DFT results

| Compound | Symmetry | Functional | Remark | Result |
|---|---|---|---|---|
| B2 RuTi | - | PET-OMAD-S (machine-learned potential) | - | volume of the unit cell 28.21 Å³; number of atoms in the cell 2; volume per atom 14.10 Å³ |
| Li2Mn5Ga5 | P4/mmm | r2SCAN meta-GGA | - | unit cell volume (Z = 1) 173.3 Å³; volume per atom 14.44 Å³ |
| VMo$_2$ | P2$_1$/m | DFT (PBEsol) | - | unit cell volume (Z = 2) 87.22 Å³; volume per atom 14.54 Å³ |
| Zr3GeN | Cmcm | r2SCAN meta-GGA | - | volume of the conventional unit cell (20 atoms) 337.8 Å³; volume per atom 16.89 Å³ |
| TaCoGe | F$\bar{4}$3m | DFT (PBEsol) | - | unit cell volume 179.7 Å³; number of formula units Z 4; volume per atom 14.97 Å³ |
| ordered CdSe$_{0.5}$Te$_{0.5}$ | P3m1 | DFT (PBEsol) | - | unit cell volume 124.7 Å³; number of atoms in the cell 4; volume per atom 31.17 Å³ |
| Pb$_2$OS | P2$_1$/m | r2SCAN+rVV10 | - | cell volume 183.3 Å³; number of atoms in the cell 8 |
| Hf$_2$TiRh$_3$ | P4/mmm | PET-MAD-S 1.6 (machine-learned potential) | - | unit cell volume (Z = 1) 98.68 Å³; volume per atom 16.45 Å³ |
| Fe$_3$Co$_3$Rh$_2$ | Cm | r2SCAN meta-GGA | - | volume of the conventional unit cell (Z = 2) 197.0 Å³ |
| In$_2$GaAl$_3$N$_6$ | P3m1 | PET-MAD-S 1.6 (machine-learned potential) | - | unit cell volume 146.6 Å³; number of atoms in the cell 12 |
| SrRhO3 | Pnma | r2SCAN meta-GGA | - | volume of the unit cell (Z = 4) 242.8 Å³ |
| Al$_2$VO$_3$(OH)$_3$ | P2$_1$2$_1$2$_1$ | r2SCAN+U+rVV10 | - | volume of the unit cell 353.8 Å³; number of atoms in the cell 48; volume per atom 7.370 Å³ |
| FeIn$_2$ | Fddd | MACE-MPA-0 (machine-learned potential) | not the ground state | volume of the conventional unit cell 475.4 Å³; number of atoms in the cell 24; volume per atom 19.81 Å³ |
| KLiHgBr4 | P21/m | r2SCAN+rVV10 | - | unit cell volume (14 atoms) 410.9 Å³ |
| Hf3InPbB4 | P3m1 | r2SCAN meta-GGA | - | unit cell volume (Z = 1) 131.4 Å³; volume per atom 14.60 Å³ |
| Sr$_2$HgWO$_6$ | P2$_1$/c | SCAN | - | cell volume V (Z = 2) 282.8 Å³; volume per atom 14.14 Å³ |